DFT results

[r2SCAN+rVV10] P2 Sb1 (#12): exfoliation energy per unit area = 22.3 meV/Å², per-atom exfoliation energy = 101 meV per atom, monolayer density of states at the Fermi level = 0.08 per eV per atom, work function W of the 2D sheet = 4.97 eV, layer thickness between outermost atomic planes = 2.66 Å
[r2SCAN+rVV10] Cl2 Pd1 Se8 (#61): exfoliation energy per unit area = 18.6 meV/Å², per-atom exfoliation energy = 73 meV per atom, ionization potential (IP) of the isolated layer = 5.87 eV, electron affinity of an isolated layer = 4.18 eV
[r2SCAN+rVV10] O8 S2 Sb1 (#164): exfoliation energy per unit area = 27.6 meV/Å², per-atom exfoliation energy = 61 meV per atom, monolayer density of states at the Fermi level = 0.18 per eV per atom, work function W of the 2D sheet = 7.87 eV, layer thickness between outermost atomic planes = 6.49 Å
[r2SCAN+rVV10] Ni2 Ta1 Te3 (#11): exfoliation energy per unit area = 22.8 meV/Å², per-atom exfoliation energy = 75 meV per atom, monolayer density of states at the Fermi level = 0.32 per eV per atom, work function W of the 2D sheet = 4.66 eV, layer thickness between outermost atomic planes = 3.88 Å
[r2SCAN+D4] S1 Se1 Si1 (#14): exfoliation energy per unit area = 13.1 meV/Å², E_exf (no vdW term) = 3.45 meV/Å²
[r2SCAN+U+rVV10] Mo3SCl7 (P3m1): exfoliation energy per unit area = 13.7 meV/Å², per-atom exfoliation energy = 56 meV per atom, vacuum level shift ΔE_vac across the layer = 0.32 eV, net magnetic moment of the monolayer = 3 μB per formula unit
[r2SCAN+rVV10] As1 Bi1 Sb2 (#160): exfoliation energy per unit area = 25.6 meV/Å², per-atom exfoliation energy = 95 meV per atom, interlayer binding energy for an energetically more favourable stacking = 28.0 meV/Å², vacuum level shift ΔE_vac across the layer = 0.58 eV
[r2SCAN+rVV10] tetragonal bismuth chloride oxide: exfoliation energy per unit area = 25.6 meV/Å²
[r2SCAN+rVV10] NbIrSe4 (Cm): exfoliation energy per unit area = 22.4 meV/Å², per-atom exfoliation energy = 79 meV per atom, vacuum level shift ΔE_vac across the layer = 0.06 eV
[r2SCAN+D4] Se5 Zr1 (#63): exfoliation energy per unit area = 13.78 meV/Å²
[r2SCAN+rVV10] Al(HPO4)(H2PO4)·H2O (P21/c): exfoliation energy per unit area = 41.6 meV/Å², per-atom exfoliation energy = 52 meV per atom, exfoliation energy without layer relaxation = 62.5 meV/Å², ionization potential (IP) of the isolated layer = 7.18 eV, electron affinity of an isolated layer = 0.97 eV
[r2SCAN+D4] Bi3 Hf4 Te1 (#59): exfoliation energy per unit area = 22.3 meV/Å², E_exf (no vdW term) = 10.3 meV/Å²
[r2SCAN+rVV10] GaSeBr (Pmn21): exfoliation energy per unit area = 14.7 meV/Å², per-atom exfoliation energy = 52 meV per atom, ionization potential (IP) of the isolated layer = 7.04 eV, electron affinity of an isolated layer = 4.16 eV, layer thickness between outermost atomic planes = 5.72 Å
[r2SCAN+rVV10] WTe2 (P-6m2): exfoliation energy per unit area = 20.3 meV/Å², per-atom exfoliation energy = 74 meV per atom, interlayer binding energy for an energetically more favourable stacking = 22.2 meV/Å², ionization potential (IP) of the isolated layer = 4.88 eV